Calculated properties

According to r²SCAN, Ag<sub>2</sub>CuF<sub>4</sub> in C2/m has a unit cell volume of 180.0 Å³, a number of atoms in the cell of 14 and a volume per atom of 12.86 Å³.